First-principles data

Pd5Sn7 [C2] by r2SCAN meta-GGA => energy above hull 43 meV/atom, cohesive energy 3.99 eV/atom, states at Fermi level 0.33 per eV per atom, unenhanced Sommerfeld coefficient 9.4 mJ/(mol K²), density 8.83 g/cm³, formation energy with spin-orbit coupling -0.371 eV/atom
AgCo4 [I4/m] by PBEsol+DMFT => electronic heat capacity coefficient γ 104.55 mJ/(mol K²)